DFT results

r2SCAN gives SrMoF6 in R-3 a unit cell volume (hexagonal axes) of 498.4 Å³ and a number of formula units Z of 3.
LDA gives CaRu2BSi2 in P4/mmm a unit cell volume (Z = 1) of 86.42 Å³ and a volume per atom of 14.40 Å³.
r2SCAN gives AgHg2InTe4 in I-42m a unit cell volume (Z = 2) of 556.5 Å³.
r2SCAN+rVV10 gives SrI2 (strontium iodide) in Pbca a unit cell volume of 988.3 Å³ and a number of atoms in the cell of 24.
r2SCAN+rVV10 predicts that BaZnGe2Se6 in P1 has a unit cell volume (10 atoms) of 264.2 Å³.
PBEsol gives LuNiSiN in P4/nmm a unit cell volume (Z = 2) of 102.0 Å³.
BEEF-vdW gives SnPtSSe3 in Pm a unit cell volume (6 atoms) of 153.9 Å³ and a volume per atom of 25.65 Å³.
rSCAN gives zinc-blende SiGe in F-43m a unit cell volume of 171.4 Å³ and a number of formula units Z of 4.
r2SCAN+rVV10 gives Cs2Hg2PtBr8 in C2/m a unit cell volume (26 atoms) of 860.6 Å³ and a volume per atom of 33.10 Å³.
CHGNet 0.3.0 (machine-learned potential) predicts that MnPtO3 in R-3 has a unit cell volume (hexagonal axes) of 358.2 Å³, a number of atoms in the cell of 30 and a volume per atom of 11.94 Å³.
r2SCAN+rVV10 gives ScTiPt4Al2 in P4/mmm a unit cell volume (8 atoms) of 124.0 Å³.
PBE predicts that CdHgSe2 in P-4m2 has a unit cell volume of 120.8 Å³ and a number of atoms in the cell of 4.